Formula, Symmetry, Theory, Remark, Theoretical bandgap energy [eV]
hexagonal PdMnP, "P-62m, no. 189", PBEsol, not the ground state, 0.00